First-principles data

Q: What does r²SCAN+SOC give for Ti2Co2Ag in P4/mbm?
A: The orbital magnetic moment of titanium with spins along c is -0.003 μB and the orbital moment of Ti for a-axis magnetisation is -0.003 μB.

Q: What does r²SCAN+SOC give for Co3FeN4 in I-42m?
A: The orbital magnetic moment of iron with spins along c is 0.000 μB and the orbital moment of Fe for a-axis magnetisation is 0.007 μB.

Q: What does r²SCAN+SOC give for Ni4MgSr in F-43m, cubic?
A: The orbital moment of Ni for a-axis magnetisation is 0.039 μB.

Task: estimate the r²SCAN+SOC result for NiRh5Al4 in P4/mmm.
Answer: orbital magnetic moment of nickel with spins along c 0.098 μB and orbital moment of Ni for a-axis magnetisation 0.084 μB

Q: What does r²SCAN+SOC give for CoCu3S4 in I-42m, tetragonal?
A: The orbital magnetic moment of cobalt with spins along c is 0.065 μB and the orbital moment of Co for a-axis magnetisation is 0.068 μB.

Task: estimate the r²SCAN+SOC result for MnMo2WB4 in Amm2, orthorhombic.
Answer: μ_orb of Mo (spins ∥ b) 0.009 μB, μ_orb of Mn (spins ∥ b) 0.044 μB, orbital moment of W for a-axis magnetisation -0.009 μB and orbital moment of Mo for a-axis magnetisation 0.003 μB

Q: What does r²SCAN+SOC give for PtPd8Co2 in C2/m, monoclinic?
A: The μ_orb of Co (spins ∥ b) is 0.080 μB and the μ_orb of Pt (spins ∥ b) is 0.125 μB.

Q: What does r²SCAN+SOC give for CoSrN in P4_2/mmc, tetragonal?
A: The orbital magnetic moment of cobalt with spins along c is 0.072 μB and the orbital moment of Co for a-axis magnetisation is 0.045 μB.

Task: estimate the r²SCAN+SOC result for RuVSrAs2 in I-4m2, tetragonal.
Answer: μ_orb of V (spins ∥ b) -0.018 μB

Q: What does r²SCAN+SOC give for TiMnFeSb in F-43m?
A: The orbital moment of Ti for a-axis magnetisation is -0.012 μB, the orbital moment of Mn for a-axis magnetisation is 0.031 μB, the orbital moment of Fe for a-axis magnetisation is 0.058 μB and the orbital moment of Sb for a-axis magnetisation is -0.004 μB.

Task: estimate the r²SCAN+SOC result for GaMnSr2O5 in Fmmm, orthorhombic.
Answer: orbital magnetic moment of manganese with spins along c -0.023 μB

Q: What does r²SCAN+SOC give for Pd2Co in I4/mmm, tetragonal?
A: The orbital magnetic moment of cobalt with spins along c is 0.104 μB, the orbital magnetic moment of palladium with spins along c is 0.029 μB and the orbital moment of Co for a-axis magnetisation is 0.076 μB.